Computed values

| Compound | Space group | Case | Method | Magnetic ions' share of the states at the poorer edge of the gap by DMFT, taken as 0 if there is no gap or a wide band sets it [%] |
|---|---|---|---|---|
| monoclinic LaTh2FeSb6 | C2 | double counting: fixed, kelvin: 600 | PBEsol+DMFT at 600 K with a fixed double counting | 0.0 |
| tetragonal La2Cr2O3Se2 | I4/mmm | double counting: following, kelvin: 600 | PBEsol+DMFT at 600 K | 50 |